Simulation summary

We ran r2SCAN on cubic Cs<sub>2</sub>KTlF<sub>6</sub> (space group No. 225) and found that its Cs 5p orbital occupancy per atom is 5.9, its occupied Cs 5p band center relative to the valence band maximum is -4.91 eV, its K 3p orbital occupancy per atom is 6.0, its occupied K 3p band center relative to the valence band maximum is -9.32 eV, its Tl 6s orbital occupancy per atom is 0.6 and its occupied Tl 6s band center relative to the valence band maximum is -4.15 eV.
When Pd on the Ir site in cubic IrRhZnGa (space group No. 216) (25% Pd-doped) is calculated with HSE06, the electronic density of states near the Fermi level (within about 0.4 eV) is 0.169 states/eV per atom.
We ran r2SCAN on monoclinic YBiHgO<sub>4</sub> (space group No. 12) and found that its electron m* (∥ b) is 0.93 m_0, its effective mass m<sub>n</sub>* for electrons 4° away from the a axis is 1.5 m_0 and its electron m* at 4° relative to the a–b plane normal is 3.9 m_0.
We ran r2SCAN on orthorhombic anhydrous cadmium sulfate (space group No. 63) and found that its K/G is 2.15, its longitudinal sound velocity is 4.82 km/s, its shear-wave speed c<sub>s</sub> is 2.58 km/s, its Debye sound velocity v<sub>D</sub> is 2.88 km/s, its T<sub>Debye</sub> is 364 K and its minimum lattice thermal conductivity is 1.0 W m-1 K-1.
We ran r2SCAN on a dilute Ru impurity in α-Zr<sub>5</sub>Si<sub>4</sub> (remark: it replaces Zr) and found that its heat of solution ΔH<sub>sol</sub> at the solubility limit is 1.00 eV and its solute misfit volume is -13.0 Å³ per solute atom.
When tetragonal ZrNiCuSi<sub>2</sub> (space group No. 119) is calculated with r2SCAN, the rigidity modulus is 93.1 GPa, the tensile modulus is 237 GPa, the Poisson's coefficient ν is 0.27, the ρ is 6.46 g/cm3, the bulk modulus of elasticity is 171 GPa and the universal anisotropy index A^U is 0.13.
We ran r2SCAN+U+rVV10 on KAgCoCl5 (space group C2/c) and found that its V<sub>zz</sub>(Co) is -2.66 ×10²¹ V/m², its asymmetry parameter of the electric field gradient at Co is 0.30, its magnitude of C<sub>Q</sub>(Co) is 27.0 MHz and its highest Co NQR frequency is 5.73 MHz.
When monoclinic DyAcPdTe<sub>3</sub> (space group No. 11) is calculated with HSE06 (remark: 4f levels left out), the calculated band gap is 0.18 eV.
When monoclinic Ti<sub>5</sub>WC<sub>5</sub> (space group No. 12) is calculated with r2SCAN, the ε<sub>2</sub> at 3 eV excluding the intraband (Drude) term is 14 and the ε<sub>2</sub> at 5 eV excluding the intraband (Drude) term is 10.
When monoclinic Be<sub>12</sub>SiB<sub>6</sub> (space group No. 8) is calculated with r2SCAN, the C* value in CIELAB colour space is 54, the CIE 1976 lightness (L*) is 56, the red–green coordinate a* is 52, the CIE b* is 15, the minimum principal-axis plasma energy ħω_p,min is 4.62 eV and the intermediate-to-maximum principal plasma frequency ratio is 0.88.
We ran r2SCAN+rVV10 on the (01-1) surface of CuSeO4·5H2O (space group P-1) (ending in O (out of O2H) over H, OH, OH (out of O2H) and OH) and found that its atom-projected moment m of the Cu atoms closest to the surface is 0.74 μ_B.
We ran r2SCAN on PdSe (space group P63/mmc) and found that its bulk modulus B is 120 GPa.
We ran r2SCAN on tetragonal RaSr<sub>3</sub>Ti<sub>4</sub>O<sub>12</sub> (space group No. 123) and found that its energy spacing of the two uppermost valence bands is 0.00 eV.
When tetragonal Y<sub>4</sub>TiIr<sub>5</sub> (space group No. 123) is calculated with r2SCAN, the ⟨V<sub>Bader</sub>⟩(Y) is 13.6 Å^3, the ⟨V<sub>Bader</sub>⟩(Ti) is 9.2 Å^3 and the ⟨V<sub>Bader</sub>⟩(Ir) is 25.0 Å^3.
We ran HSE06 on CuAgNi2Al2 (space group Amm2) and found that its calculated band gap is 0.00 eV.
We ran HSE06 on monoclinic CsPd(SO<sub>4</sub>)<sub>2</sub> (space group No. 12) and found that its largest unsigned sphere-projected magnetic moment among palladium sites is 0.65 μ_B.